Crystal & Symmetry & Method & Result & observed \\
\hline
Pr2Zn6Ge3 & P-62m & r2SCAN & bulk elastic modulus 85 GPa & - \\
BaO2 & P21/c & r2SCAN & formation energy -2.01 eV per atom & BaO2 (I4/mmm): formation enthalpy -642 kJ/mol (298 K) \\